Hf1 Mg1 Ni2 [Fm3̄m, cubic] was studied in optB88-vdW, where its cell volume V (Z = 4) equals 237.2 Å³. Within GGA-PBEsol, Al1 Li1 P3 Ta1 [Ama2, orthorhombic] is found to have a unit cell volume (24 atoms) of 463.5 Å³. YPaAl2C3 [P21/m] was studied in r²SCAN, where its unit-cell volume equals 202.2 Å³ and its number of atoms in the cell equals 14. trimagnesium diphosphide [R3̄c, rhombohedral] was studied in r²SCAN, where its cell volume (hexagonal axes, 30 atoms) equals 622.5 Å³. Within PET-OMAD-S+D3(BJ) (machine-learned potential), ordered AlAs₀.₅Sb₀.₅ [P4̄m2, tetragonal] is found to have a unit cell volume of 100.4 Å³, a number of atoms in the cell of 4 and a volume per atom of 25.10 Å³. Al1 Mg1 Sc1 Te4 [I4̄, tetragonal] was studied in r²SCAN, where its cell volume equals 488.1 Å³ and its number of formula units Z equals 2. C2 V1 W1 [P4̄m2, tetragonal] was studied in GGA-PBEsol, where its volume of the unit cell equals 47.66 Å³, its number of atoms in the cell equals 4 and its volume per atom equals 11.91 Å³. Al1 Ga1 In2 Sb4 [Pm, monoclinic] was studied in PET-OMat-S (machine-learned potential), where its cell volume V equals 265.3 Å³ and its number of formula units Z equals 1. Al1 As1 B1 N1 [P3m1, trigonal] was studied in GGA-PBEsol, where its unit cell volume equals 49.43 Å³ and its number of atoms in the cell equals 4. FeCoSn2Si2 [C2] was studied in HSE, where its unit cell volume (12 atoms) equals 177.1 Å³. Within PET-OMat-S (machine-learned potential), B1 Mo1 W1 [P3m1, trigonal] is found to have a volume of the unit cell (Z = 1) of 38.97 Å³ and a volume per atom of 12.99 Å³. Hg1 Sn8 Zn3 [Pm3̄m, cubic] was studied in HISS, where its cell volume V equals 310.7 Å³ and its number of formula units Z equals 1. eta-carbide-type Zr₃Zn₃O was studied in r²SCAN, where its unit-cell volume (112 atoms) equals 1763 Å³ and its volume per atom equals 15.74 Å³. Cs3 F7 Mg2 [I4/mmm, tetragonal] was studied in r2SCAN+rVV10, where its unit cell volume equals 395.8 Å³ and its number of formula units Z equals 2. Within r2SCAN+rVV10, Pb1 S1 Se1 Sn1 [P2/m, monoclinic] is found to have a unit-cell volume of 212.5 Å³, a number of formula units Z of 2 and a volume per atom of 26.56 Å³. Within MACE-MPA-0 (machine-learned potential), CdZrO3 [R-3c] is found to have a volume of the conventional unit cell (hexagonal axes) of 404.3 Å³ and a number of atoms in the cell of 30. Within LDA, C1 Hf2 N2 Zr1 [P3̄m1, trigonal] is found to have a unit-cell volume (6 atoms) of 69.59 Å³. Within r2SCAN+U, langasite Ba₃Fe₃NbSi₂O₁₄ is found to have a cell volume V of 334.4 Å³ and a number of formula units Z of 1. PdCoSn6 [R-3] was studied in MACE-MPA-0 (machine-learned potential), where its volume of the unit cell (hexagonal axes, 24 atoms) equals 573.5 Å³. Within PBE+U, F6 Li1 Ni1 Sc1 [P321, trigonal] is found to have a unit-cell volume of 317.0 Å³, a number of formula units Z of 3 and a volume per atom of 11.74 Å³. ZrTiO4 [I41/a] was studied in SevenNet-l3i5 (machine-learned potential), where its volume of the unit cell equals 266.1 Å³ and its number of atoms in the cell equals 24. Within r²SCAN, apatite-type strontium chlorovanadate is found to have a unit cell volume (Z = 2) of 660.2 Å³ and a volume per atom of 15.72 Å³. Within r2SCAN+rVV10, Cs2NaAsBr6 [Fm-3m] is found to have a volume of the unit cell (40 atoms) of 1326 Å³. Within GFN1-xTB (tight binding), ordered Ge₀.₇₅Sn₀.₂₅ [P6₃mc, hexagonal] is found to have a unit cell volume of 209.2 Å³ and a number of atoms in the cell of 8.